Computed values

MnGeSe$_{3}$ in P2$_{1}$/m, temp. 300 K
functional: r2SCAN+rVV10
median phonon group velocity (heat-carrying modes, minimum-κ direction): 1.4 km/s
median lifetime of the phonons responsible for heat conduction along the hardest heat-flow direction: 56 ps

αII-vanadyl phosphate, temp. 600 K
functional: r2SCAN+rVV10
median phonon group velocity (heat-carrying modes, minimum-κ direction): 2.0 km/s
median lifetime of the phonons responsible for heat conduction along the hardest heat-flow direction: 3.5 ps

Sr$_{2}$ZnBiAs in Cmc2$_{1}$, temp. 300 K
functional: r2SCAN+rVV10
median group velocity of heat-carrying phonons along the direction of highest thermal conductivity: 1.2 km/s
median lifetime of the phonons responsible for heat conduction along the easiest heat-flow direction: 9.2 ps

Hf$_{3}$Te$_{2}$ in I4/mmm, temp. 600 K
functional: r2SCAN+rVV10
median group velocity of heat-carrying phonons along the direction of highest thermal conductivity: 1.7 km/s
median lifetime of the phonons responsible for heat conduction along the easiest heat-flow direction: 7.5 ps

lithium iron nitride in Ibam, temp. 300 K
functional: DFT-r2SCAN
median phonon group velocity (heat-carrying modes, minimum-κ direction): 4.5 km/s
median lifetime of the phonons responsible for heat conduction along the hardest heat-flow direction: 8.0 ps

LaYO$_{2}$Se in P2$_{1}$/m, temp. 600 K
functional: DFT-r2SCAN
median group velocity of heat-carrying phonons along the direction of highest thermal conductivity: 2.0 km/s
median lifetime of the phonons responsible for heat conduction along the easiest heat-flow direction: 3.4 ps

YBiTe$_{3}$ in P2$_{1}$/m, temp. 300 K
functional: r2SCAN+rVV10
median group velocity of heat-carrying phonons along the direction of highest thermal conductivity: 1.0 km/s
median lifetime of the phonons responsible for heat conduction along the easiest heat-flow direction: 18 ps

Sr2GaSbSe5 in Cmc21, at 600 K
functional: r2SCAN+rVV10
median phonon group velocity (heat-carrying modes, minimum-κ direction): 1.3 km/s
median lifetime of the phonons responsible for heat conduction along the hardest heat-flow direction: 4.6 ps

zirconium monosulfide in P4/nmm, temp. 600 K
functional: DFT-r2SCAN
median phonon group velocity (heat-carrying modes, minimum-κ direction): 1.5 km/s
median lifetime of the phonons responsible for heat conduction along the hardest heat-flow direction: 0.94 ps

CaCu$_{2}$O$_{3}$ in Pmmn, temp. 600 K
functional: DFT-r2SCAN
median group velocity of heat-carrying phonons along the direction of highest thermal conductivity: 2.2 km/s
median lifetime of the phonons responsible for heat conduction along the easiest heat-flow direction: 1.6 ps

SrHfTe$_{3}$ in C2/m, temp. 600 K
functional: r2SCAN+rVV10
median phonon group velocity (heat-carrying modes, minimum-κ direction): 0.94 km/s
median lifetime of the phonons responsible for heat conduction along the hardest heat-flow direction: 9.6 ps

Na$_{2}$Pd$_{3}$O$_{4}$ in Immm, temp. 600 K
functional: DFT-r2SCAN
median phonon group velocity (heat-carrying modes, minimum-κ direction): 1.9 km/s
median lifetime of the phonons responsible for heat conduction along the hardest heat-flow direction: 8.0 ps